{"compound": "La1 Rh3 Si2", "space_group": "Imma", "method": "DFT-r2SCAN", "net moment per formula unit [μB]": 0.00}
{"compound": "Na3Ge", "space_group": "P42/mnm", "method": "DFT-r2SCAN", "total moment μ_tot [μB per formula unit]": 0.00}
{"compound": "Ca1 Cu1 F1 Te1", "space_group": "P4/nmm", "method": "DFT-r2SCAN", "magnetic moment [μB/formula unit]": 0.00}
{"compound": "Os1 Y2", "space_group": "I4/mmm", "method": "r²SCAN+rVV10", "total spin moment per formula unit [μB]": 0.00}
{"compound": "As3 Mg2 Sr2", "space_group": "C2/m", "method": "DFT-r2SCAN", "magnetic moment per formula unit [μB]": 0.00}
{"compound": "In1 Pt1 V1", "space_group": "Amm2", "method": "DFT-PBE", "magnetic moment [μB per formula unit]": 0.00}
{"compound": "MnNiCl6", "space_group": "P-31m", "method": "vdW-DF-cx", "remark": "another spin order may be lower", "net moment per formula unit [μB]": 5.00}
{"compound": "Ba2Sr2Bi2S", "space_group": "I4/mmm", "method": "r²SCAN+rVV10", "magnetic moment per formula unit [μB]": 0.00}
{"compound": "O6 Sc1 Ta1 Yb2", "space_group": "Fm-3m", "method": "DFT-r2SCAN", "total moment μ_tot [μB per formula unit]": 0.00}
{"compound": "B4 Fe1 V2", "space_group": "Immm", "method": "DFT-PBE", "total spin moment [μB per formula unit]": 0.00}
{"compound": "Ir2 Ni1 V3", "space_group": "Cmmm", "method": "DFT-r2SCAN", "total spin moment per formula unit [μB]": 0.00}
{"compound": "Co3 Mn1", "space_group": "P4/mmm", "method": "DFT-PBE", "magnetic moment [μB per formula unit]": 0.00}